Computed values

Within r²SCAN, magnesium germanium diphosphide (space group I4̄2d) is found to have a Ge 4s orbital occupancy per atom of 1.3, a band center ε_4s − E_VBM of occupied Ge states of -9.64 eV, a Ge 4p orbital occupancy per atom of 2.4, a P 3p orbital occupancy per atom of 4.1 and a band center ε_3p − E_VBM of occupied P states of -2.31 eV.